DFT results

CuGaSi2As4 (I-42m) by DFT-r2SCAN => net moment per formula unit 0.00 μB